Calculated properties

MACE-MPA-0 (machine-learned potential) run on TaVGa in Imma, -0.5% biaxial strain in the (100) plane finished: energy relative to the unstrained structure = 0.782 meV per atom, ⟨σ∥⟩ (tension positive) = -1.661 GPa
r²SCAN+rVV10 run on rhombohedral Cs3Ag3Bi2 in R-3m finished: electric field gradient Vzz at Ag = -18.1 ×10²¹ V/m², silver electric field gradient (EFG) asymmetry parameter = 0.19, electric field gradient Vzz at Bi = 17.9 ×10²¹ V/m², bismuth electric field gradient (EFG) asymmetry parameter = 0.00, Bi quadrupolar coupling constant CQ (absolute value) = 183 MHz, highest Bi NQR frequency = 30.5 MHz
HSE06+BSE run on CuInS2 in Pna21, (010) surface, 3.9 Å film finished: Eb (lowest direct exciton) = 1.035 eV, lowest bright exciton energy = 1.255 eV
r²SCAN run on cubic MnRuBe4 in F-43m finished: theoretical bandgap energy = 0.0 eV
r²SCAN+rVV10 with HSE06 band edges run on trigonal LiCaYBr6 in P-31c, Ca antisite on the Y site (remark: further charges may be stable) finished: ZPL energy for electron capture by the 0 charge state = 3.86 eV, Franck–Condon relaxation energy on electron trapping by the 0 charge state = 1.36 eV, mean phonon energy ħω for electron capture at q = 0 = 20 meV, lower limit of the Huang-Rhys parameter for electron capture at q = 0 = 67.0, classical nonradiative multiphonon (NMP) barrier for electron capture in charge state 0 = 1.15 eV, luminescence band maximum for radiative capture of an electron by the defect with charge 0 = 2.51 eV
vdW-DF2 run on monoclinic barium gallate in P2_1 finished: enthalpy of formation = -2.4 eV/atom
r²SCAN with HSE06 band edges run on enargite Cu3AsS4, vacancy on the Cu sublattice, under growth conditions most conducive to the defect, on the 2a site at (0, 0.16, 0) (remark: further charges may be stable) finished: formation energy at the VBM for charge state -1 = 0.52 eV
r²SCAN+rVV10 run on Mg3Cd2Te5 in R3m finished: shear modulus μ = 13 GPa, E-modulus = 36 GPa
HSE06 with r²SCAN's spin-orbit shift run on YOBr/GeSe bilayer finished: theoretical band gap of GeSe = 1.82 eV, theoretical band gap of YOBr = 5.89 eV
r²SCAN run on trigonal AgLi2LaBi2 in P-3m1 finished: enthalpy of formation = -0.7 eV/atom
r²SCAN run on cubic TiCuAuAl in F-43m finished: DOS at the Fermi level (SOC included) = 0.45 per eV per atom
r²SCAN + spin-orbit coupling run on Rb2ZnH4 in Pnma, holes finished: thermoelectric power at 300 K and a carrier density of 1e+18 cm⁻³ = 676 μV K⁻¹, thermoelectric power at 300 K and a carrier density of 1e+19 cm⁻³ = 477 μV K⁻¹, thermoelectric power at 300 K and a carrier density of 1e+20 cm⁻³ = 281 μV K⁻¹, thermoelectric power at 300 K and a carrier density of 1e+21 cm⁻³ = 99 μV K⁻¹
HSE run on Ac2Ta2O7Cl2 in C2/m finished: theoretical bandgap energy = 4.4 eV
r²SCAN, harmonic run on orthorhombic ScGeSi in Cmcm finished: highest frequency in the r²SCAN phonon dispersion = 435 cm⁻¹, minimum r2SCAN phonon frequency at cell-doubling zone-boundary points (negative if imaginary) = 65 cm⁻¹, ratio of the frequencies just above and just below the lowest phonon gap in r2SCAN (1 for a gapless spectrum) = 1, square root of the one-axis MSD of germanium atoms at 0 K calculated with the r²SCAN functional = 0.0431 angstrom, centroid of the Ge-projected phonon DOS calculated with r2SCAN = 136 cm⁻¹, Ge-sublattice mean force constant at the r2SCAN level = 84 N/m
r²SCAN run on Rh2VSn in I4/mmm finished: DOS at the Fermi level = 0.37 per eV per atom
r²SCAN+U+rVV10 run on trigonal NiS2O6F2 in P-3 finished: max. phonon frequency = 1349 cm⁻¹, highest zone-center longitudinal optical phonon frequency = 1349 cm⁻¹, average phonon wavenumber = 505 cm⁻¹, ΘD from the first moment of the phonon DOS = 969 K, widest gap in the phonon density of states = 224 cm⁻¹, energy of zero-point lattice vibrations = 93.9 meV per atom